Computed values

VPd2Se4 (space group Pbam, orthorhombic) was studied in DFT-r2SCAN, where its magnetic moment equals 0.00 μB per formula unit. Within PBE+U, Na2CoTi3O8 (space group R3) is found to have a magnetic moment of 0.00 μB/formula unit. BiIrSm (space group P-62m, hexagonal) was studied in DFT-r2SCAN (remark: 4f moments left out), where its net magnetic moment equals 0.00 μB/formula unit. KVMoO6 (space group Pnma) was studied in DFT-HSE06, where its magnetic moment equals 0.00 μB per formula unit.